DFT results

According to DFT (r2SCAN), Cl4Cs4ITl in I4/m, no. 87 has a volume of the unit cell (20 atoms) of 872.6 Å³. According to MACE-MPA-0 (machine-learned potential), Bi2BrClMg2S4 in Cm, no. 8 has a volume of the unit cell (20 atoms) of 478.7 Å³. According to DFT (LDA), Ag2Cu2InSn in I4mm, no. 107 has a unit-cell volume (Z = 2) of 206.6 Å³ and a volume per atom of 17.22 Å³. At the PET-MAD-S 1.6+D3(BJ) (machine-learned potential) level, Cl4Zr in P2/c, no. 13 shows a unit-cell volume (Z = 2) of 273.7 Å³ and a volume per atom of 27.37 Å³. According to r2SCAN+D4, rhombohedral Sb2Se3 has a unit cell volume (hexagonal axes, 15 atoms) of 408.8 Å³ and a volume per atom of 27.26 Å³. According to r2SCAN+rVV10, CsI5La2 in I4/mcm, no. 140 has a unit-cell volume of 1261 Å³, a number of formula units Z of 4 and a volume per atom of 39.41 Å³. According to rigid-ion Morse (force field), O2Ti in C2221, no. 20 has a volume of the conventional unit cell (Z = 8) of 558.6 Å³. According to hybrid DFT (HSE06), BeF4Mg in I-4, no. 82 has a conventional cell volume (Z = 2) of 232.4 Å³.